We ran r2SCAN meta-GGA on TiPt2Zn2 (space group C2/m, monoclinic) and found that its interband ε2 (0.5 eV) is 33, its interband ε2 (0.75 eV) is 30, its interband ε2 (1 eV) is 27, its interband ε2 (1.25 eV) is 32, its interband ε2 (1.5 eV) is 32 and its interband ε2 (2 eV) is 25.

When Pd2Pt8Ga (space group C2/m) is calculated with r2SCAN meta-GGA, the interband ε2 (0.5 eV) is 183, the interband ε2 (0.75 eV) is 110, the interband ε2 (1 eV) is 74, the interband ε2 (1.25 eV) is 52, the interband ε2 (1.5 eV) is 39 and the interband ε2 (2 eV) is 25.

When Sc2Pt3CuSi4 (space group P-4m2, tetragonal) is calculated with r2SCAN meta-GGA, the interband ε2 (0.5 eV) is 46, the interband ε2 (0.75 eV) is 30, the interband ε2 (1 eV) is 23, the interband ε2 (1.25 eV) is 23, the interband ε2 (1.5 eV) is 18 and the interband ε2 (2 eV) is 11.

When Th3PaSe4 (space group I4/mmm) is calculated with r²SCAN+rVV10, the interband ε2 (0.5 eV) is 97, the interband ε2 (0.75 eV) is 68, the interband ε2 (1 eV) is 46, the interband ε2 (1.25 eV) is 26, the interband ε2 (1.5 eV) is 17 and the interband ε2 (2 eV) is 7.1.

We ran r2SCAN meta-GGA on ordered Zr3In0.25Al0.75 (space group P4/mmm, tetragonal) and found that its interband ε2 (3 eV) is 15 and its interband ε2 (5 eV) is 5.4.

We ran r2SCAN meta-GGA on La3O2N (space group Fddd) and found that its interband ε2 (3 eV) is 1.3 and its interband ε2 (5 eV) is 2.2.

When LaIrZn2 (space group R3m, rhombohedral) is calculated with r2SCAN meta-GGA, the interband ε2 (3 eV) is 12 and the interband ε2 (5 eV) is 6.2.

We ran r2SCAN meta-GGA on YAsS (space group I4/mmm) and found that its interband ε2 (3 eV) is 6.1 and its interband ε2 (5 eV) is 9.5.